Simulation summary

| formula | space group | functional | saturation magnetization [T] | spin polarization of the density of states at the Fermi level [%] |
|---|---|---|---|---|
| Ta2Ni9Ge | P4/mmm | DFT (r2SCAN) | 0.054 | 20 |
| Ca2UPuN4 | P2/m | DFT (r2SCAN) | 0.57 | 100 |